compound & space group & functional & result \\
\hline
rhombohedral Rb$_{2}$PbCr$_{2}$O$_{8}$ & R$\bar{3}$m & r2SCAN+rVV10 & cell volume (hexagonal axes) 610.7 Å³; number of atoms in the cell 39; volume per atom 15.66 Å³ \\
RbAgPO4 & Pccm & r2SCAN & cell volume 257.3 Å³; number of atoms in the cell 14; volume per atom 18.38 Å³ \\
trigonal HgZn$_{3}$Se$_{3}$Te & P3m1 & PBEsol & volume of the conventional unit cell 201.3 Å³; number of atoms in the cell 8 \\
hexagonal NiNb$_{3}$N$_{2}$ & P$\bar{6}$m2 & r2SCAN & volume of the unit cell (Z = 1) 73.74 Å³; volume per atom 12.29 Å³ \\
rhombohedral Nb$_{5}$W$_{3}$ & R32 & r2SCAN & conventional cell volume (hexagonal axes) 421.8 Å³; number of atoms in the cell 24 \\
rock-salt CaSe & Fm-3m & PET-OMat-S (machine-learned potential) & unit-cell volume 212.6 Å³; number of formula units Z 4 \\
Ni$_{3}$In$_{2}$S$_{2}$ shandite & - & r2SCAN & volume of the unit cell (hexagonal axes) 337.8 Å³; number of formula units Z 3 \\
rock salt AgF & Fm$\bar{3}$m & PBEsol & cell volume V (8 atoms) 116.9 Å³ \\
monoclinic HfSnSe$_{2}$Te$_{2}$ & C2/m & PBEsol & cell volume V 335.5 Å³; number of formula units Z 2 \\
trigonal AlBPSb & P3m1 & PBEsol+D3(BJ) & volume of the unit cell 76.19 Å³; number of formula units Z 1 \\
rhombohedral MgLa$_{2}$MoO$_{6}$ & R$\bar{3}$ & PET-OMat-S (machine-learned potential) & volume of the unit cell (hexagonal axes, Z = 3) 388.9 Å³ \\
tetragonal Rh$_{2}$Ni$_{4}$AlGe$_{5}$ & I4/mmm & PBEsol & unit cell volume (Z = 2) 307.6 Å³ \\